Calculated properties

## Pb(001) on a Sn-terminated Zr2SnC(0001) substrate
r2SCAN+rVV10 results
work of interfacial separation per unit area: 1.26 J/m2
interfacial work of adhesion (bounded above by 2γ of the metal): 0.93 J/m2
wetting angle θ: 0 degrees
interfacial distance: 2.75 angstrom

## hexagonal Dy(0001) on α-V3S(110)
r2SCAN+rVV10 results
interface separation energy: 2.98 J/m2
shortest distance across the interface: 2.71 angstrom
ΔΦ (film relative to the substrate): -0.244 eV

## I4/mmm Ba4As2O(001) on F-43m CdSe(110)
r2SCAN+rVV10 results
interface separation energy: 0.861 J/m2
shortest distance across the interface: 2.50 angstrom
interfacial dipole energy: -1.76 eV

## Pa-3 PtP2(110) on Pna21 MgGeN2(010)
r2SCAN+rVV10 results
interface separation energy: 1.89 J/m2
shortest distance across the interface: 1.64 angstrom
interfacial dipole energy: 1.04 eV

## tetragonal ZrO2(001) on orthorhombic RuP2(101)
r2SCAN+rVV10 results
interface separation energy: 1.32 J/m2
shortest distance across the interface: 1.70 angstrom
interfacial dipole energy: -0.65 eV

## cubic LuS(100) on cubic NaCl(100), fit 2
r2SCAN+rVV10 results
remark: this method failed a lab check: work of separation
interface separation energy: 0.310 J/m2

## SnSe(100) [Pnma] on trigonal CaIr2P2(10-10)
r2SCAN+rVV10 results
interface separation energy: 1.14 J/m2
shortest distance across the interface: 2.58 angstrom
interfacial dipole energy: 0.42 eV

## trigonal Er2O2Se(01-11) on rock-salt KF(100)
r2SCAN+rVV10 results
interface separation energy: 0.543 J/m2
shortest distance across the interface: 2.29 angstrom
interfacial dipole energy: 2.82 eV

## 1T'-MoTe2(001) on cubic K2Se(111)
r2SCAN+rVV10 results
remark: this method failed a lab check: work of separation
interface separation energy: 0.244 J/m2

## bcc Li(110) on Cu3Au-type PaIr3(100)
r2SCAN+rVV10 results
interface separation energy: 3.62 J/m2
shortest distance across the interface: 2.56 angstrom
ΔΦ (film relative to the substrate): -1.81 eV

## fcc Cu(110) on X1-La2SiO5(100)
r2SCAN+rVV10 results
remark: this method failed a lab check: work of separation
interface separation energy: 1.11 J/m2

## tetragonal MnIr(110) on tetragonal Ba3TiS5(001)
r2SCAN+rVV10 results
remark: this method failed a lab check: work of separation
interface separation energy: 1.46 J/m2

## Au(111) on MoB(112) (α-MoB structure)
r2SCAN+rVV10 results
work of interfacial separation per unit area: 2.65 J/m2
interfacial work of adhesion (bounded above by 2γ of the metal): 2.45 J/m2
wetting angle θ: 0 degrees
interfacial distance: 1.99 angstrom

## trigonal Sb2Te(0001) on monoclinic HgCdO2(010)
r2SCAN+rVV10 results
remark: this method failed a lab check: work of separation
interface separation energy: 0.467 J/m2

## cubic K2Pt(111) on TiO2(101) [P42/mnm]
r2SCAN+rVV10 results
interface separation energy: 0.472 J/m2
shortest distance across the interface: 2.71 angstrom
interfacial dipole energy: -1.72 eV

## TiAl(101) on an AlN(11−20) substrate
r2SCAN+rVV10 results
remark: this method failed its lab check
work of interfacial separation per unit area: 2.32 J/m2
interfacial work of adhesion (bounded above by 2γ of the metal): 2.32 J/m2
wetting angle θ: 82 degrees